- MoO3·2H2O (space group Cm): r2SCAN+D4 conventional cell volume 195.6 Å³, number of atoms in the cell 20, volume per atom 9.780 Å³
- LaZrBi (space group P4/nmm): HSEsol cell volume V 170.6 Å³, number of atoms in the cell 6
- C$_{8}$H$_{6}$O$_{4}$S$_{2}$ (space group P$\bar{1}$): r2SCAN+D4 unit-cell volume 219.4 Å³, number of atoms in the cell 20, volume per atom 10.97 Å³
- Li2ReS3 (space group R-3c): DFT-r2SCAN conventional cell volume (hexagonal axes, 36 atoms) 528.0 Å³
- Ba$_{2}$ZrTiO$_{6}$ (space group Amm2): rigid-ion Morse (force field) (remark: doubtful) unit-cell volume 277.0 Å³, number of formula units Z 2
- TaCo (space group Immm): DFT-PBEsol volume of the unit cell (12 atoms) 167.9 Å³
- A15 Mo$_{3}$Os: DFT-r2SCAN conventional cell volume 122.7 Å³, number of atoms in the cell 8
- sodium monouranate (space group I4/mmm): MACE-MPA-0 (machine-learned potential) unit cell volume 228.6 Å³, number of atoms in the cell 14, volume per atom 16.33 Å³
- Cs2K2ZnBiSb (space group R3m): DFT-PBEsol unit cell volume (hexagonal axes) 980.8 Å³, number of formula units Z 3, volume per atom 46.71 Å³
- barium aluminum oxide (space group I$\bar{4}$): DFT-r2SCAN unit-cell volume (Z = 2) 223.4 Å³, volume per atom 15.96 Å³
- VMoO5 (space group I4mm): DFT-PBE cell volume V 235.0 Å³, number of formula units Z 2
- Cu2CdSnS2Te2 (space group Fmm2): DFT-r2SCAN cell volume 814.9 Å³, number of formula units Z 4
- SnPt$_{3}$S$_{8}$ (space group C2/m): optB88-vdW unit-cell volume (Z = 2) 483.9 Å³
- Ca3Hg3Sb4 (space group I-43d): DFT-r2SCAN unit cell volume (40 atoms) 1102 Å³
- Rb2BaCd2O4 (space group C2/m): MACE-MPA-0+D3(BJ) (machine-learned potential) cell volume (18 atoms) 388.1 Å³
- radium telluride (space group Cmcm): DFT-r2SCAN unit cell volume 354.7 Å³, number of formula units Z 4
- Tb$_{2}$Cu$_{9}$Mn$_{3}$P$_{7}$ (space group Pm): DFT-PBE unit cell volume 297.8 Å³, number of atoms in the cell 21
- rhenium triboride (space group R$\bar{3}$m): DFT (LDA) volume of the unit cell (hexagonal axes, Z = 6) 213.8 Å³
- BiZnHf$_{2}$Ti$_{3}$NbO$_{16}$ (space group P$\bar{1}$): r2SCAN+rVV10 volume of the unit cell (Z = 2) 541.4 Å³
- Ag8IrV7F48 (space group P-1): DFT-r2SCAN volume of the unit cell 894.7 Å³, number of atoms in the cell 64
- Ga2SiO3 (space group Cmc21): DFT-r2SCAN volume of the unit cell 315.8 Å³, number of atoms in the cell 24
- InGa$_{4}$Sb$_{2}$P$_{3}$ (space group Cm): DFT-r2SCAN cell volume (20 atoms) 489.2 Å³
- Mg$_{8}$Sc$_{15}$TiO$_{32}$ (space group R$\bar{3}$m): PBE0 unit cell volume (hexagonal axes, Z = 3) 1994 Å³
- CaPdBi (space group F$\bar{4}$3m): r2SCAN+rVV10 unit cell volume (12 atoms) 302.9 Å³